DFT-r2SCAN run on Sc2Sn (I4/mmm) finished: lowest optical phonon at the zone centre (negative if imaginary) = 142.3 cm⁻¹
DFT-r2SCAN run on Ni2CdZnSe4 (I-42m) finished: density = 5.821 g/cm³, mean distance to the nearest neighbour = 2.374 Å, lattice constant a = 5.731 Å, lattice constant c = 10.62 Å, mean distance from the Ni site to its 4 nearest neighbours = 2.317 Å
r2SCAN with HSE06 band edges run on Sr3WO6 (P2_1/c), holmium at the strontium position (Ho(Sr)), Wyck. 2a, frac. coords. 0 0 0 (remark: further charges may be stable) finished: zero phonon line (hole capture at charge 0) = 3.83 eV, relaxation energy (hole capture at charge 0) = 0.89 eV, mean phonon energy (hole capture at charge 0) = 78 meV, lower bound on the Huang Rhys factor (hole capture at charge 0) = 11.5, classical barrier to nonradiative capture (hole capture at charge 0) = 2.42 eV, emission peak if radiative (hole capture at charge 0) = 2.94 eV
DFT-r2SCAN run on Na2S2O7 (P-1) finished: mean Bader basin volume (Na) = 8.7 Å³, mean Bader basin volume (S) = 3.7 Å³, mean Bader basin volume (O) = 16.3 Å³
DFT-PBEsol run on Sc2Rh4ZnPb (R-3m) finished: formation energy = -0.71 eV/atom
r2SCAN with HSE06 band edges run on RbZr2(PO4)3 (R-3c), rubidium vacancy defect (Vac(Rb)) (remark: further charges may be stable) finished: zero phonon line (electron capture at charge 0) = 5.12 eV, relaxation energy (electron capture at charge 0) = 1.46 eV, mean phonon energy (electron capture at charge 0) = 77 meV, lower bound on the Huang Rhys factor (electron capture at charge 0) = 19.0, classical barrier to nonradiative capture (electron capture at charge 0) = 2.29 eV, emission peak if radiative (electron capture at charge 0) = 3.66 eV
DFT-r2SCAN run on SrLaNiCoO6 (I-4) (remark: the magnetic order is undecided) finished: largest atomic moment = 2.56 μB, magnetisation = 0.00 T
DFT-HSE06 run on Mg6CuGa2 (P-62m) finished: density of states within about 0.4 eV of the Fermi level = 0.330 states/eV per atom
DFT-r2SCAN run on Hf0.7Lu0.3O1.85 deposited on monolayer MoSe2 (remark: a learned potential made the glass; this method failed its lab check) finished: insulator density = 9.115 g/cm³, insulator's optical permittivity = 4.019
DFT-r2SCAN run on LaMg10Pd2 (Fmmm) finished: permittivity at 633 nm (ε1) = -15, permittivity at 633 nm (ε2) = 17
DFT-r2SCAN run on Ba3(BH4)3(BO3) (Cmc2_1) finished: hole mass (along c) = 3.6 m_e, hole mass (along a) = 3.7 m_e, hole mass (along b) = 4.2 m_e
DFT-r2SCAN run on LaYPd2As2 (P-3m1) finished: resistivity times mean free path along worst axis = 79.0 ×10⁻¹⁶ Ω m²